Calculated properties

compound  space group  case  functional  remark  result
AlNaSe2  Pna21, #33  -  r2SCAN  -  hydrogenic donor binding energy 81.09 meV; donor Bohr radius 12.8 Å; ε_static (point-charge screening) 7.0
Ca2PtPdPb4  Amm2  -  PBEsol+DMFT  -  highest long-lived on-site d-electron moment in the paramagnetic (PM) phase 0.013 μB; instantaneous d-shell moment (maximum over sites) 0.641 μB; quasiparticle mass enhancement 1.002
Fm-3m Pt(100) on P4/nmm SnO(001)  -  -  r2SCAN+rVV10  this method failed a lab check: work of separation  work of separation (WoS) 2.86 J m-2
Li3MgCO7P  P21, #4  -  HSE06  -  calculated direct band gap 7.49 eV; calculated SOC-corrected band gap 7.49 eV
LaRuZn2  P21/m  -  r2SCAN  -  L* value 78; redness (a*) 1; CIELAB b* (+ yellow, − blue) 3; CIELAB chroma 3
1L-CaFI/1L-MoTe2  -  -  r2SCAN+rVV10 with HSE06 band edges  this method failed a lab check: barrier for holes  valence band offset E_v(MoTe2) − E_v(CaFI) 2.02 eV
SnMnTeO6  P-31c, #163  -  r2SCAN+U shifted to the HSE06 gap  -  refractive index at 589 nm (E ⊥ c) 1.99; refractive index for 589 nm light polarised parallel to the c-axis 1.92
HfS2  P21/m, #11  -  r2SCAN  -  vibrational free energy at 50 K 40 meV per atom; vibrational free energy at 100 K 37 meV per atom; vibrational free energy at 200 K 22 meV per atom; vibrational free energy at 298 K -3 meV per atom; vibrational free energy at 600 K -121 meV per atom; vibrational free energy at 1000 K -336 meV per atom
CoMnLaP2  I-4m2, #119  -  r2SCAN  -  ħω_p 1.85 eV; r.m.s. Fermi speed 2.05 ×10⁵ m/s; bulk resistivity × electron mean free path 32.8 ×10⁻¹⁶ Ω m²; lowest plasma frequency ω_p 1.60 eV; ω_p,max 2.28 eV; product of bulk resistivity and mean free path (ρ_0λ) along the optimal axis 22.9 ×10⁻¹⁶ Ω m²
ordered Sn3AsTe1.5S0.5  C2/m, #12  -  r2SCAN+rVV10  -  Sn 5s electron count per atom (filled states) 1.8; tin 5s band centre (filled states only, Fermi level at zero) -6.31 eV; Sn 5p electron count per atom (filled states) 2.0; As 4s electron count per atom (filled states) 1.7; arsenic 4s band centre (filled states only, Fermi level at zero) -10.77 eV; As 4p electron count per atom (filled states) 3.6
ordered Sc4.5In1.5N  P-3m1, #164  -  r2SCAN  -  vibrational free energy at 50 K 39 meV per atom; vibrational free energy at 100 K 36 meV per atom; vibrational free energy at 200 K 21 meV per atom; vibrational free energy at 298 K -4 meV per atom; vibrational free energy at 600 K -123 meV per atom; vibrational free energy at 1000 K -340 meV per atom
Zn2Au2La  I4/mmm, #139  -  vdW-DF-cx  -  lowest Γ-point phonon frequency excluding acoustic modes (imaginary reported as negative) 54.18 cm⁻¹
CeLi2Rb2Se4  C2/m, #12  -  r2SCAN+rVV10 shifted to the HSE06 gap  -  calculated absorption onset energy minus bandgap 0.37 eV; direct optical absorption onset E_onset at 10 μm⁻¹ 2.52 eV; α_dir(589 nm) 0.085 per μm; maximum theoretical PV efficiency for a 0.5-micrometer-thick absorber (direct absorption only) 15.1 %
BiGa2Sc5  I4/mcm, #140  -  r2SCAN  -  ħω_p 1.95 eV; r.m.s. Fermi speed 1.94 ×10⁵ m/s; bulk resistivity × electron mean free path 28.4 ×10⁻¹⁶ Ω m²; lowest plasma frequency ω_p 1.94 eV; ω_p,max 1.97 eV; product of bulk resistivity and mean free path (ρ_0λ) along the optimal axis 28.3 ×10⁻¹⁶ Ω m²
InAg6Ba2  P-3m1, #164  -  r2SCAN  -  Ba 5p electron count per atom (filled states) 6.0; barium 5p band centre (filled states only, Fermi level at zero) -13.95 eV; Ag 4d electron count per atom (filled states) 9.9; silver 4d band centre (filled states only, Fermi level at zero) -4.82 eV; In 5s electron count per atom (filled states) 1.6; indium 5s band centre (filled states only, Fermi level at zero) -5.41 eV
1T'-MoTe2(001) deposited on δ-Ni2Si(100)  -  -  r2SCAN+rVV10  -  work of separation (WoS) 1.31 J m-2; shortest film–substrate distance 2.32 Å; V_CPD 0.02 eV
CaMnB2O5  P21/c  -  r2SCAN+U  -  compression modulus 105 GPa
(001) NbTi5C5 surface  C2/m, #12  a half layer of Ti termination above TiC  r2SCAN  -  perpendicular relaxation of the outermost titanium atoms away from the slab's central plane -0.20 Å
LiNO3  R-3c, #167  -  r2SCAN  -  electron effective mass m* 4.30 mₑ
Pb(111)–1L SnS interface  -  -  r2SCAN+rVV10  -  unrelaxed work of adhesion 0.469 J m-2; equilibrium interlayer distance d_eq 3.256 Å; contact work function 3.834 eV; shift of the vacuum level caused by the 2D overlayer 0.022 eV
clinopyroxene MgGeO3  C2/c  (010) surface, ending in 2 O over Mg, from the bulk band edges  HSE06  -  surface ionisation energy 7.91 eV
Nd4SrSi3O13  P63, #173  -  r2SCAN  4f moments left out  magnetic moment 0.00 Bohr magnetons per atom
TiP-type ZrP  -  -  r2SCAN  -  Im ε_inter at ħω = 0.5 eV 47; Im ε_inter at ħω = 0.75 eV 39; Im ε_inter at ħω = 1 eV 33; Im ε_inter at ħω = 1.25 eV 30; Im ε_inter at ħω = 1.5 eV 25; Im ε_inter at ħω = 2 eV 19
Li3GaB2O6  P-1, #2  temp. 300 K  r2SCAN  -  cubic-to-harmonic force ratio in percent at classical thermal displacements 15; percentage contribution of four-phonon processes to the scattering of heat-carrying phonons 11; Wigner coherence term as a percentage of total κ_L 9